PBE predicts that Ag2CuTeS3I (No. 8) has a cell volume V (Z = 2) of 405.8 Å³ and a volume per atom of 25.37 Å³.

r2SCAN+rVV10 gives KCl3 (potassium trichloride) (No. 58) a unit-cell volume (8 atoms) of 225.0 Å³.

r²SCAN predicts that Al5CoRh4 (No. 123) has a unit-cell volume (10 atoms) of 128.6 Å³ and a volume per atom of 12.86 Å³.

HSE06 gives Ag5ZrO3 (No. 157) a volume of the unit cell of 141.9 Å³ and a number of formula units Z of 1.

LDA gives antifluorite lithium oxide a cell volume V (12 atoms) of 91.32 Å³.

EAM (force field) gives Pd7Ta6 (No. 166) a volume of the unit cell (hexagonal axes) of 663.0 Å³, a number of formula units Z of 3 and a volume per atom of 17.00 Å³.

r²SCAN predicts that B5C2 (No. 9) has a cell volume V (56 atoms) of 402.6 Å³ and a volume per atom of 7.190 Å³.

EAM (force field) predicts that α-aluminum has a unit cell volume of 66.43 Å³ and a number of atoms in the cell of 4.

PBEsol predicts that PtBa2Si (No. 160) has a cell volume (hexagonal axes) of 426.2 Å³ and a number of formula units Z of 3.

r²SCAN gives Hf9N8Te8 (No. 166) a cell volume V (hexagonal axes, Z = 3) of 1486 Å³.

r²SCAN predicts that Ga3CuPt4La2 (No. 115) has a cell volume of 191.2 Å³ and a number of formula units Z of 1.

r²SCAN predicts that CuAs (No. 194) has a unit-cell volume of 63.12 Å³ and a number of formula units Z of 2.

r²SCAN predicts that KNa2Sb (Fm-3m) has a conventional cell volume (16 atoms) of 457.9 Å³ and a volume per atom of 28.62 Å³.

r²SCAN gives Y2AgMg (Fm-3m) a unit cell volume (16 atoms) of 410.4 Å³ and a volume per atom of 25.65 Å³.

GFN1-xTB (tight binding) predicts that PbGe2Si5 (I-42m) has a volume of the unit cell (Z = 2) of 395.0 Å³ and a volume per atom of 24.69 Å³.

r²SCAN gives MgB2O4 (magnesium metaborate) (No. 56) a unit cell volume of 506.8 Å³ and a number of atoms in the cell of 56.

GFN1-xTB (tight binding) predicts that Ge3Si (No. 115) has a conventional cell volume of 189.8 Å³, a number of formula units Z of 2 and a volume per atom of 23.73 Å³.

PET-OMat-S (machine-learned potential) predicts that ZnHgCdS3 (No. 8) has a cell volume (12 atoms) of 290.9 Å³ and a volume per atom of 24.24 Å³.

PBE gives AcUC2H (No. 74) a unit cell volume of 327.8 Å³ and a number of atoms in the cell of 20.

r2SCAN+rVV10 gives ZnCd2AsI3 (No. 6) a volume of the conventional unit cell of 246.8 Å³ and a number of formula units Z of 1.

r²SCAN predicts that B33 nitinol (No. 63) has a volume of the conventional unit cell of 108.4 Å³ and a number of atoms in the cell of 8.

mBEEF predicts that PtLi2Na2O4 (No. 12) (remark: doubtful: the cell isn't fully relaxed) has a unit-cell volume of 198.7 Å³ and a number of formula units Z of 2.

PBEsol predicts that Al2NbMo (No. 123) has a cell volume V (Z = 1) of 62.72 Å³ and a volume per atom of 15.68 Å³.

PBEsol gives PdRb2S2 (No. 71) a unit-cell volume (Z = 2) of 256.0 Å³.

r²SCAN gives Ni14La2Si3 (No. 166) a volume of the unit cell (hexagonal axes) of 720.5 Å³ and a number of atoms in the cell of 57.

r²SCAN predicts that RuY4Sb (No. 15) has a conventional cell volume (24 atoms) of 670.3 Å³ and a volume per atom of 27.93 Å³.

PET-OMat-S (machine-learned potential) gives GaCo4Ge3 (No. 26) a unit cell volume of 213.4 Å³ and a number of atoms in the cell of 16.

r²SCAN predicts that Zn3W (No. 221) has a volume of the unit cell of 55.80 Å³ and a number of formula units Z of 1.

PET-OMat-S+D3(BJ) (machine-learned potential) gives MgZnTe2 (P3m1) a volume of the conventional unit cell of 122.5 Å³ and a number of formula units Z of 1.

AM05 gives Sn4Au3CuSb4 (No. 215) a volume of the conventional unit cell (12 atoms) of 296.1 Å³.

r2SCAN+U gives FeMnF6 (No. 15) a volume of the conventional unit cell (64 atoms) of 805.8 Å³.

PBE+D3(BJ) predicts that β-titanium tribromide (No. 193) has a unit-cell volume of 219.1 Å³ and a number of atoms in the cell of 8.